{"compound": "rhombohedral CuInSTe", "space_group": "R3m", "method": "HSE06 with spin–orbit coupling", "thermoelectric power of the undoped crystal parallel to the a axis at room temperature [μV/K]": -20, "thermoelectric power of the undoped crystal parallel to the a axis at 600 K [μV/K]": -22, "thermoelectric power of the undoped crystal parallel to the a axis at 900 K [μV/K]": -17, "undoped c-axis Seebeck coefficient at room temperature [μV/K]": -36, "undoped c-axis Seebeck coefficient at 600 K [μV/K]": -63, "undoped c-axis Seebeck coefficient at 900 K [μV/K]": -83}
{"compound": "triclinic PSe4Y", "space_group": "P-1", "method": "r2SCAN with spin–orbit coupling", "Seebeck coefficient S of the undoped material at 900 K [μV/K]": -334}
{"compound": "tetragonal Ca2NSbZn", "space_group": "P4/mmm", "method": "HSE06 with spin–orbit coupling", "thermoelectric power of the undoped crystal parallel to the a axis at room temperature [μV/K]": 0, "thermoelectric power of the undoped crystal parallel to the a axis at 600 K [μV/K]": -4, "thermoelectric power of the undoped crystal parallel to the a axis at 900 K [μV/K]": -17, "undoped c-axis Seebeck coefficient at room temperature [μV/K]": 25, "undoped c-axis Seebeck coefficient at 600 K [μV/K]": 43, "undoped c-axis Seebeck coefficient at 900 K [μV/K]": 49}
{"compound": "tetragonal Cu2GeMgTe4", "space_group": "I-42m", "method": "HSE06 with spin–orbit coupling", "Seebeck coefficient S of the undoped material at 600 K [μV/K]": -63, "Seebeck coefficient S of the undoped material at 900 K [μV/K]": 0}
{"compound": "PtAu2F6", "space_group": "P21/c", "method": "r2SCAN with spin–orbit coupling", "remark": "The undoped crystal's own electrons and holes change the coefficient by 10 μV/K or more up to 10¹⁹ per cm³ at 600 K and up to 10²⁰ at 900 K, and the second set's often at heavier doping and lower temperature too. Those values hang on the gap, and on giving electrons and holes the same relaxation time. r2SCAN usually makes a gap too narrow. HSE06 gives these bands a gap of 1.52 eV", "undoped Seebeck coefficient along the third-best conducting direction at room temperature [μV/K]": -419, "undoped Seebeck coefficient along the third-best conducting direction at 600 K [μV/K]": -177, "undoped Seebeck coefficient along the third-best conducting direction at 900 K [μV/K]": -163}
{"compound": "orthorhombic GeHg2O4", "space_group": "Fddd", "method": "r2SCAN with spin–orbit coupling", "remark": "The undoped crystal's own electrons and holes change the coefficient by 10 μV/K or more up to 10¹⁸ per cm³ at 900 K, and the second set's often at heavier doping and lower temperature too. Those values hang on the gap, and on giving electrons and holes the same relaxation time. r2SCAN usually makes a gap too narrow. HSE06 gives these bands a gap of 2.47 eV", "Seebeck coefficient S of the undoped material at 900 K [μV/K]": -761}
{"compound": "SnGeSi2", "space_group": "I-42d", "method": "r2SCAN with spin–orbit coupling", "remark": "The undoped crystal's own electrons and holes change the coefficient by 10 μV/K or more up to 10¹⁹ per cm³ at 900 K, and the second set's often at heavier doping and lower temperature too. Those values hang on the gap, and on giving electrons and holes the same relaxation time. r2SCAN usually makes a gap too narrow. HSE06 gives these bands a gap of 0.97 eV", "thermoelectric power of the undoped crystal parallel to the a axis at 600 K [μV/K]": -126, "thermoelectric power of the undoped crystal parallel to the a axis at 900 K [μV/K]": -91, "undoped c-axis Seebeck coefficient at 600 K [μV/K]": 135, "undoped c-axis Seebeck coefficient at 900 K [μV/K]": 48}
{"compound": "monoclinic GaInSe2Te2Zn", "space_group": "C2", "method": "r2SCAN with spin–orbit coupling", "Seebeck coefficient S of the undoped material in its most conductive direction at 600 K [μV/K]": -86, "Seebeck coefficient S of the undoped material in its most conductive direction at 900 K [μV/K]": -133, "600 K undoped thermopower along the axis of second-highest σ [μV/K]": -625, "900 K undoped thermopower along the axis of second-highest σ [μV/K]": -444, "undoped Seebeck coefficient along the third-best conducting direction at 600 K [μV/K]": -855, "undoped Seebeck coefficient along the third-best conducting direction at 900 K [μV/K]": -621}
{"compound": "ZrTi2N4", "space_group": "Cmcm", "method": "HSE06 with spin–orbit coupling", "Seebeck coefficient S of the undoped material at room temperature [μV/K]": -3, "Seebeck coefficient S of the undoped material at 600 K [μV/K]": -6, "Seebeck coefficient S of the undoped material at 900 K [μV/K]": -7}
{"compound": "tetragonal As2Ba2Ca2O", "space_group": "I4/mmm", "method": "r2SCAN with spin–orbit coupling", "remark": "The undoped crystal's own electrons and holes change the coefficient by 10 μV/K or more up to 10¹⁸ per cm³ at 900 K, and the second set's often at heavier doping and lower temperature too. Those values hang on the gap, and on giving electrons and holes the same relaxation time. r2SCAN usually makes a gap too narrow. HSE06 gives these bands a gap of 0.97 eV", "Seebeck coefficient S of the undoped material at 600 K [μV/K]": -90, "Seebeck coefficient S of the undoped material at 900 K [μV/K]": -96}
{"compound": "orthorhombic In2STe2", "space_group": "Imm2", "method": "r2SCAN with spin–orbit coupling", "Seebeck coefficient S of the undoped material at 900 K [μV/K]": -492}
{"compound": "hexagonal AgErPb", "space_group": "P-62m", "method": "HSE", "Seebeck coefficient S of the undoped material at room temperature [μV/K]": -11, "Seebeck coefficient S of the undoped material at 600 K [μV/K]": -12, "Seebeck coefficient S of the undoped material at 900 K [μV/K]": -4}
{"compound": "tetragonal As4Mg", "space_group": "P41212", "method": "r2SCAN with spin–orbit coupling", "remark": "The undoped crystal's own electrons and holes change the coefficient by 10 μV/K or more up to 10¹⁸ per cm³ at 900 K, and the second set's often at heavier doping and lower temperature too. Those values hang on the gap, and on giving electrons and holes the same relaxation time. r2SCAN usually makes a gap too narrow. HSE06 gives these bands a gap of 1.45 eV", "thermoelectric power of the undoped crystal parallel to the a axis at 900 K [μV/K]": -98}
{"compound": "orthorhombic Ge2W", "space_group": "Pnma", "method": "r2SCAN with spin–orbit coupling", "remark": "The undoped crystal's own electrons and holes change the coefficient by 10 μV/K or more up to 10²¹ per cm³ at 300 K, up to 10²¹ at 600 K and up to 10²¹ at 900 K, and the second set's often at heavier doping and lower temperature too. Those values hang on the overlap, and on giving electrons and holes the same relaxation time. HSE06 gives these bands no gap", "thermoelectric power of the undoped crystal parallel to the a axis at room temperature [μV/K]": -23, "thermoelectric power of the undoped crystal parallel to the a axis at 600 K [μV/K]": -35, "thermoelectric power of the undoped crystal parallel to the a axis at 900 K [μV/K]": -43, "thermoelectric power of the undoped crystal parallel to the b axis at room temperature [μV/K]": 36, "thermoelectric power of the undoped crystal parallel to the b axis at 600 K [μV/K]": 56, "thermoelectric power of the undoped crystal parallel to the b axis at 900 K [μV/K]": 65}
{"compound": "monoclinic O2Sb2Se3Sr2", "space_group": "C2/m", "method": "r2SCAN with spin–orbit coupling", "remark": "The undoped crystal's own electrons and holes change the coefficient by 10 μV/K or more up to 10¹⁸ per cm³ at 900 K, and the second set's often at heavier doping and lower temperature too. Those values hang on the gap, and on giving electrons and holes the same relaxation time. r2SCAN usually makes a gap too narrow. HSE06 gives these bands a gap of 1.12 eV", "Seebeck coefficient S of the undoped material in its most conductive direction at 600 K [μV/K]": -402, "Seebeck coefficient S of the undoped material in its most conductive direction at 900 K [μV/K]": -223, "600 K undoped thermopower along the axis of second-highest σ [μV/K]": 350, "900 K undoped thermopower along the axis of second-highest σ [μV/K]": 246, "undoped Seebeck coefficient along the third-best conducting direction at 600 K [μV/K]": 596, "undoped Seebeck coefficient along the third-best conducting direction at 900 K [μV/K]": 429}
{"compound": "monoclinic AgHg2InS4", "space_group": "Cm", "method": "HSE06 with spin–orbit coupling", "Seebeck coefficient S of the undoped material at 600 K [μV/K]": -429, "Seebeck coefficient S of the undoped material at 900 K [μV/K]": -296}
{"compound": "costibite CoSbS", "space_group": "Pmn21", "method": "r2SCAN with spin–orbit coupling", "remark": "The undoped crystal's own electrons and holes change the coefficient by 10 μV/K or more up to 10²⁰ per cm³ at 300 K, up to 10²⁰ at 600 K and up to 10²⁰ at 900 K, and the second set's often at heavier doping and lower temperature too. Those values, of which some even have their sign reversed, hang on the overlap, and on giving electrons and holes the same relaxation time. r2SCAN can close a real gap. HSE06 gives these bands a gap of 0.58 eV", "thermoelectric power of the undoped crystal parallel to the a axis at room temperature [μV/K]": 66, "thermoelectric power of the undoped crystal parallel to the a axis at 600 K [μV/K]": 64, "thermoelectric power of the undoped crystal parallel to the a axis at 900 K [μV/K]": 50, "thermoelectric power of the undoped crystal parallel to the b axis at room temperature [μV/K]": -38, "thermoelectric power of the undoped crystal parallel to the b axis at 600 K [μV/K]": -85, "thermoelectric power of the undoped crystal parallel to the b axis at 900 K [μV/K]": -124}
{"compound": "orthorhombic O3PtSr", "space_group": "Cmcm", "method": "r2SCAN with spin–orbit coupling", "remark": "The undoped crystal's own electrons and holes change the coefficient by 10 μV/K or more up to 10¹⁸ per cm³ at 900 K, and the second set's often at heavier doping and lower temperature too. Those values hang on the gap, and on giving electrons and holes the same relaxation time. r2SCAN usually makes a gap too narrow. HSE06 gives these bands a gap of 2.86 eV", "Seebeck coefficient S of the undoped material at 900 K [μV/K]": -186}
{"compound": "orthorhombic Cu2O3Sn", "space_group": "Imm2", "method": "r2SCAN with spin–orbit coupling", "remark": "The undoped crystal's own electrons and holes change the coefficient by 10 μV/K or more up to 10²¹ per cm³ at 300 K, up to 10²¹ at 600 K and up to 10²¹ at 900 K, and the second set's often at heavier doping and lower temperature too. Those values, of which some even have their sign reversed, hang on the overlap, and on giving electrons and holes the same relaxation time. r2SCAN can close a real gap. HSE06 gives these bands no gap", "thermoelectric power of the undoped crystal parallel to the a axis at room temperature [μV/K]": -18, "thermoelectric power of the undoped crystal parallel to the a axis at 600 K [μV/K]": -19, "thermoelectric power of the undoped crystal parallel to the a axis at 900 K [μV/K]": -29, "thermoelectric power of the undoped crystal parallel to the b axis at room temperature [μV/K]": 42, "thermoelectric power of the undoped crystal parallel to the b axis at 600 K [μV/K]": 34, "thermoelectric power of the undoped crystal parallel to the b axis at 900 K [μV/K]": 23}
{"compound": "rhombohedral As2SiTe4", "space_group": "R-3m", "method": "r2SCAN with spin–orbit coupling", "remark": "The undoped crystal's own electrons and holes change the coefficient by 10 μV/K or more up to 10²⁰ per cm³ at 300 K, up to 10²⁰ at 600 K and up to 10²¹ at 900 K, and the second set's often at heavier doping and lower temperature too. Those values, of which some even have their sign reversed, hang on the overlap, and on giving electrons and holes the same relaxation time. r2SCAN can close a real gap. HSE06 gives these bands a gap of 0.02 eV", "thermoelectric power of the undoped crystal parallel to the a axis at 600 K [μV/K]": -28, "undoped c-axis Seebeck coefficient at 600 K [μV/K]": 82}
{"compound": "triclinic ordered Sb2Se2.25S0.75", "space_group": "P-1", "method": "r2SCAN with spin–orbit coupling", "remark": "The undoped crystal's own electrons and holes change the coefficient by 10 μV/K or more up to 10¹⁸ per cm³ at 900 K, and the second set's often at heavier doping and lower temperature too. Those values hang on the gap, and on giving electrons and holes the same relaxation time. r2SCAN usually makes a gap too narrow. In the DFT code and without spin-orbit coupling, HSE06 gives these bands a gap of 1.48 eV", "Seebeck coefficient S of the undoped material in its most conductive direction at 600 K [μV/K]": -765, "Seebeck coefficient S of the undoped material in its most conductive direction at 900 K [μV/K]": -532, "600 K undoped thermopower along the axis of second-highest σ [μV/K]": 38, "900 K undoped thermopower along the axis of second-highest σ [μV/K]": -50, "undoped Seebeck coefficient along the third-best conducting direction at 600 K [μV/K]": 126, "undoped Seebeck coefficient along the third-best conducting direction at 900 K [μV/K]": -39}
{"compound": "hexagonal Se2Zr", "space_group": "P63mc", "method": "HSE06 with spin–orbit coupling", "thermoelectric power of the undoped crystal parallel to the a axis at 600 K [μV/K]": -80, "thermoelectric power of the undoped crystal parallel to the a axis at 900 K [μV/K]": -102, "undoped c-axis Seebeck coefficient at 600 K [μV/K]": 878, "undoped c-axis Seebeck coefficient at 900 K [μV/K]": 627}
{"compound": "Ca3Al2As4", "space_group": "C2/c", "method": "HSE06 with spin–orbit coupling", "Seebeck coefficient S of the undoped material at 900 K [μV/K]": 359}
{"compound": "pseudocubic Si3P4", "space_group": "P-43m", "method": "r2SCAN with spin–orbit coupling", "remark": "The undoped crystal's own electrons and holes change the coefficient by 10 μV/K or more up to 10¹⁸ per cm³ at 600 K and up to 10¹⁹ at 900 K, and the second set's often at heavier doping and lower temperature too. Those values hang on the gap, and on giving electrons and holes the same relaxation time. r2SCAN usually makes a gap too narrow. HSE06 gives these bands a gap of 1.02 eV", "Seebeck coefficient S of the undoped material at 600 K [μV/K]": 41, "Seebeck coefficient S of the undoped material at 900 K [μV/K]": 36}